Simulation summary

Ti5TlSe8 (space group C2/m, no. 12) by r²SCAN with spin–orbit coupling => MAE 0.055 meV per magnetic atom, spin magnetization μ₀M 0.16 T
(100)-oriented ScGdSi surface (space group I4/mmm, no. 139), slab thickness = 8.3 Å by HSE06 hybrid DFT (remark: doubtful: it includes the strain energy of another functional's geometry) => surface energy σ 1.34 J/m²